DFT results

RbSmO$_{2}$ (space group R$\bar{3}$m) by PBEsol -> unit cell volume (hexagonal axes, Z = 3) 211.2 Å³
W$_{2}$Co$_{2}$CS (space group Pmn2$_{1}$) by PBE -> unit cell volume (12 atoms) 138.8 Å³
Pt2Ni (space group I4/mmm) by r2SCAN -> unit cell volume (6 atoms) 83.25 Å³, volume per atom 13.87 Å³
Ti6CoNi5 (space group C2/m) by MACE-MPA-0 (machine-learned potential) -> unit cell volume (Z = 2) 332.5 Å³
Rb$_{3}$Ce$_{2}$PuS$_{6}$ (space group C2/m) by r²SCAN+rVV10 -> unit cell volume 700.8 Å³, number of atoms in the cell 24
UNi$_{2}$Sn$_{2}$ (space group I4/mmm) by r2SCAN -> unit cell volume (10 atoms) 198.3 Å³
Ti$_{2}$BTe (space group R$\bar{3}$m) by PET-OMat-S (machine-learned potential) -> unit cell volume (hexagonal axes) 196.4 Å³, number of atoms in the cell 12
L12 PdCu$_{3}$ (space group Pm$\bar{3}$m) by LDA -> unit cell volume 47.10 Å³, number of formula units Z 1, volume per atom 11.78 Å³
Nb$_{3}$Sb (space group Pm$\bar{3}$n) by LAK -> unit cell volume 155.3 Å³, number of formula units Z 2, volume per atom 19.41 Å³
VAu$_{4}$ (space group I4/m) by r2SCAN -> unit cell volume (10 atoms) 170.1 Å³
SrCaO$_{2}$ (space group P4/mmm) by OFR2 -> unit cell volume (4 atoms) 61.55 Å³
GeS2 (space group I-42d) by MACE-MPA-0 (machine-learned potential) -> unit cell volume (Z = 4) 304.1 Å³